crystal & symmetry & functional & result \\
\hline
Nb5Co9Ga3Ge2 & I-4m2 & DFT (r2SCAN) & unit cell volume 508.8 Å³; number of atoms in the cell 38 \\
In2AlSb3 (indium aluminum antimonide) & Cm & hybrid DFT (HSE06) & unit cell volume 310.2 Å³; number of formula units Z 2 \\
GaAlP2 (gallium aluminum phosphide) & P-4m2 & DFT-PBEsol & unit cell volume 81.16 Å³; number of atoms in the cell 4 \\
Ti-Cr-Mo compound Ti2Cr3Mo & R-3m & DFT-PBEsol & unit cell volume (hexagonal axes) 249.4 Å³; number of atoms in the cell 18; volume per atom 13.85 Å³ \\
Ga2Se2S & I4_1md & DFT (r2SCAN) & unit cell volume 552.1 Å³; number of formula units Z 4 \\
lithium gallium telluride (LiGaTe2) & P4_12_12 & r²SCAN+rVV10 & unit cell volume 491.5 Å³; number of formula units Z 4 \\
niobium oxydichloride (NbOCl2) & C2 & rev-vdW-DF2 & unit cell volume 325.0 Å³; number of formula units Z 4 \\
Mo2NiSi2 & P4/mbm & DFT-PBEsol & unit cell volume (Z = 2) 131.3 Å³ \\
CsIrO2 (cesium iridium oxide) & R-3m & DFT (r2SCAN) & unit cell volume (hexagonal axes, Z = 3) 180.4 Å³ \\
SrCa4O5 (strontium calcium oxide) & C2/m & DFT (r2SCAN) & unit cell volume 288.8 Å³; number of atoms in the cell 20 \\
B1 rubidium chloride & - & DFT-PBE & unit cell volume (Z = 4) 300.7 Å³ \\
Zr3Te (zirconium telluride) & I-4 & DFT (r2SCAN) & unit cell volume 735.0 Å³; number of formula units Z 8 \\
Sr2ZrTiO6 (strontium zirconium titanium oxide) & P4/mmm & DFT-PBEsol & unit cell volume 130.3 Å³; number of formula units Z 1 \\
Ag3GeS4 & I-42m & DFT-PBEsol & unit cell volume (Z = 2) 345.4 Å³ \\
La2Ti2SiO9 & C2/m & HISS & unit cell volume 688.6 Å³; number of atoms in the cell 56 \\
SnSi3CGe3 & Cm & MACE-MPA-0 (machine-learned potential) & unit cell volume (Z = 2) 315.1 Å³ \\